Compound, Space group, Method, Cell volume V (hexagonal axes) [Å³], Number of formula units Z, Volume per atom [Å³]
ScCuAl4Ge2, "R-3m, #166", DFT-PBEsol, 422.6, 3, 17.61